Simulation summary

r2SCAN gives D019 Fe3Sn (space group P63/mmc) a density of states at the Fermi level with spin-orbit coupling of 0.52 per eV per atom.
r2SCAN+rVV10 predicts that hafnium zirconium bismuth antimonide (HfZrBiSb) (space group P-6m2) has a density of states at the Fermi level with spin-orbit coupling of 0.33 per eV per atom.
r2SCAN+rVV10 predicts that Sn4SbTeSe2 (space group P2/m) has a density of states at the Fermi level with spin-orbit coupling of 0.38 per eV per atom.
r2SCAN predicts that the Mg-Ni-Ir compound MgNi14Ir (space group Amm2) has a density of states at the Fermi level with spin-orbit coupling of 1.12 per eV per atom and a cohesion energy calculated with SO coupling of 4.48 eV/atom.
r2SCAN predicts that the Nd-Pt compound Nd3Pt2 (space group R-3) has a density of states at the Fermi level with spin-orbit coupling of 0.85 per eV per atom.
r2SCAN predicts that MgInGaSn (space group F-43m) has a density of states at the Fermi level with spin-orbit coupling of 0.29 per eV per atom.
r2SCAN+rVV10 gives LaIrI (space group P-3m1) a density of states at the Fermi level with spin-orbit coupling of 0.25 per eV per atom.
r2SCAN predicts that radium technetium phosphide (RaTc2P2) (space group I4/mmm) has a density of states at the Fermi level with spin-orbit coupling of 0.64 per eV per atom.
r2SCAN gives MgNiSn2 (space group Cmmm) a density of states at the Fermi level with spin-orbit coupling of 0.32 per eV per atom.
r2SCAN predicts that the Y-Au-Ga compound YAuGa2 (space group Cmcm) has a density of states at the Fermi level with spin-orbit coupling of 0.34 per eV per atom.
r2SCAN predicts that the Co-Pt compound Co3Pt (space group C2/m) has a density of states at the Fermi level with spin-orbit coupling of 0.74 per eV per atom and a cohesion energy calculated with SO coupling of 4.79 eV/atom.
r2SCAN gives Mg3Au12Ga (space group P4/mmm) a density of states at the Fermi level with spin-orbit coupling of 0.32 per eV per atom.
r2SCAN gives the Ta-Fe-Co-Sn compound TaFeCoSn (space group F-43m) a density of states at the Fermi level with spin-orbit coupling of 0.24 per eV per atom.
r2SCAN+rVV10 gives NiPt5Se12 (space group C2/m) a density of states at the Fermi level with spin-orbit coupling of 0.13 per eV per atom.
r2SCAN gives titanium beryllium antimonide (Ti6BeSb2) (space group P-62m) a density of states at the Fermi level with spin-orbit coupling of 0.59 per eV per atom.
r2SCAN gives RhSn4 (space group P3121) a density of states at the Fermi level with spin-orbit coupling of 0.35 per eV per atom.